Calculated properties

- ordered Cs₁.₅Rb₀.₅TeO₃ (No. 164): r²SCAN + SOC VB spin splitting 0.00 meV, spin-splitting parameter α of the valence band 0.00 eV Å, spin splitting ΔCB 0.00 meV, conduction band spin splitting parameter αc 0.00 eV Å
- Cs₂MgH₄ (cesium magnesium hydride) (No. 62): r²SCAN + SOC VB spin splitting 0.00 meV, spin-splitting parameter α of the valence band 0.00 eV Å, spin splitting ΔCB 0.00 meV, conduction band spin splitting parameter αc 0.00 eV Å
- SbXeF7 (P21/c): r²SCAN + SOC VB spin splitting 0.00 meV, spin-splitting parameter α of the valence band 0.00 eV Å, spin splitting ΔCB 0.00 meV, conduction band spin splitting parameter αc 0.00 eV Å
- NaLaCd2O4 (I4/mmm): r²SCAN + SOC VB spin splitting 0.00 meV, spin-splitting parameter α of the valence band 0.00 eV Å, spin splitting ΔCB 0.00 meV, conduction band spin splitting parameter αc 0.00 eV Å